First-principles data

Formula; Space group; Method; Upper-to-lower edge frequency ratio of the lowest phonon band gap (machine-learning potential, 1 if no gap); MLIP zero-point energy E_ZPE [meV atom⁻¹]; Vibrational entropy at 298 K from a machine-learning potential [J/(mol K)]
Ta2Mg2O5; P-3, No. 147; PET-MAD, harmonic, on a structure that the potential relaxed and DFT didn't; 1; 66.8; 165.6